We ran r2SCAN on BBe2FO3 (space group No. 167) (at 600 K) and found that its upper cut-off frequency enclosing 50% of the integrated spectral thermal conductivity κ(ω) for 100 nm grains is 245 cm-1 and its upper cut-off frequency enclosing 90% of the integrated spectral thermal conductivity κ(ω) for 100 nm grains is 600 cm-1. We ran r²SCAN+rVV10 on BeK4P2 (space group No. 166) (at 300 K) and found that its upper cut-off frequency enclosing 50% of the integrated spectral thermal conductivity κ(ω) for 100 nm grains is 52 cm-1 and its upper cut-off frequency enclosing 90% of the integrated spectral thermal conductivity κ(ω) for 100 nm grains is 119 cm-1. We ran r2SCAN on sigma-phase AlNb2 (at 300 K) and found that its upper cut-off frequency enclosing 50% of the integrated spectral thermal conductivity κ(ω) for 100 nm grains is 94 cm-1 and its upper cut-off frequency enclosing 90% of the integrated spectral thermal conductivity κ(ω) for 100 nm grains is 174 cm-1. When Al2GaO6V (space group No. 146) (at 600 K) is calculated with r²SCAN+U, the upper cut-off frequency enclosing 50% of the integrated spectral thermal conductivity κ(ω) for 100 nm grains is 125 cm-1 and the upper cut-off frequency enclosing 90% of the integrated spectral thermal conductivity κ(ω) for 100 nm grains is 378 cm-1. When AgAuSe (space group No. 4) (at 300 K) is calculated with r²SCAN+rVV10, the upper cut-off frequency enclosing 50% of the integrated spectral thermal conductivity κ(ω) for 100 nm grains is 30 cm-1 and the upper cut-off frequency enclosing 90% of the integrated spectral thermal conductivity κ(ω) for 100 nm grains is 151 cm-1. We ran r2SCAN on ScNbCo2Bi2 (space group Pmn21) (at 600 K) and found that its upper cut-off frequency enclosing 50% of the integrated spectral thermal conductivity κ(ω) for 100 nm grains is 67 cm-1 and its upper cut-off frequency enclosing 90% of the integrated spectral thermal conductivity κ(ω) for 100 nm grains is 108 cm-1. We ran r2SCAN on OTi3 (space group No. 149) (at 600 K) and found that its upper cut-off frequency enclosing 50% of the integrated spectral thermal conductivity κ(ω) for 100 nm grains is 121 cm-1 and its upper cut-off frequency enclosing 90% of the integrated spectral thermal conductivity κ(ω) for 100 nm grains is 229 cm-1. When BeNa6S4 (space group No. 186) (at 300 K) is calculated with r2SCAN, the upper cut-off frequency enclosing 50% of the integrated spectral thermal conductivity κ(ω) for 100 nm grains is 59 cm-1 and the upper cut-off frequency enclosing 90% of the integrated spectral thermal conductivity κ(ω) for 100 nm grains is 172 cm-1. We ran r²SCAN+rVV10 on Br9Rb3Rh2 (space group No. 194) (at 300 K) and found that its upper cut-off frequency enclosing 50% of the integrated spectral thermal conductivity κ(ω) for 100 nm grains is 23 cm-1 and its upper cut-off frequency enclosing 90% of the integrated spectral thermal conductivity κ(ω) for 100 nm grains is 64 cm-1. When HfO8Sr6 (space group No. 225) (at 600 K) is calculated with r2SCAN, the upper cut-off frequency enclosing 50% of the integrated spectral thermal conductivity κ(ω) for 100 nm grains is 67 cm-1 and the upper cut-off frequency enclosing 90% of the integrated spectral thermal conductivity κ(ω) for 100 nm grains is 202 cm-1. We ran r²SCAN+rVV10 on ordered Hg0.5Zn0.5Te (space group No. 31) (at 300 K) and found that its upper cut-off frequency enclosing 50% of the integrated spectral thermal conductivity κ(ω) for 100 nm grains is 51 cm-1 and its upper cut-off frequency enclosing 90% of the integrated spectral thermal conductivity κ(ω) for 100 nm grains is 83 cm-1. When Mg6MnO8V (space group No. 123) (at 300 K) is calculated with r²SCAN+U, the upper cut-off frequency enclosing 50% of the integrated spectral thermal conductivity κ(ω) for 100 nm grains is 174 cm-1 and the upper cut-off frequency enclosing 90% of the integrated spectral thermal conductivity κ(ω) for 100 nm grains is 360 cm-1. When Ca2OTe (space group No. 129) (at 300 K) is calculated with r2SCAN, the upper cut-off frequency enclosing 50% of the integrated spectral thermal conductivity κ(ω) for 100 nm grains is 74 cm-1 and the upper cut-off frequency enclosing 90% of the integrated spectral thermal conductivity κ(ω) for 100 nm grains is 271 cm-1. We ran r2SCAN on Be5Te3Se2 (space group I-4m2) (at 300 K) and found that its upper cut-off frequency enclosing 50% of the integrated spectral thermal conductivity κ(ω) for 100 nm grains is 95 cm-1 and its upper cut-off frequency enclosing 90% of the integrated spectral thermal conductivity κ(ω) for 100 nm grains is 148 cm-1. When Ba5Pt2O9 (space group P321) (at 600 K) is calculated with r2SCAN, the upper cut-off frequency enclosing 50% of the integrated spectral thermal conductivity κ(ω) for 100 nm grains is 42 cm-1 and the upper cut-off frequency enclosing 90% of the integrated spectral thermal conductivity κ(ω) for 100 nm grains is 163 cm-1. We ran r²SCAN+rVV10 on K6MnSe4 (space group P63mc) (at 300 K) and found that its upper cut-off frequency enclosing 50% of the integrated spectral thermal conductivity κ(ω) for 100 nm grains is 37 cm-1 and its upper cut-off frequency enclosing 90% of the integrated spectral thermal conductivity κ(ω) for 100 nm grains is 97 cm-1.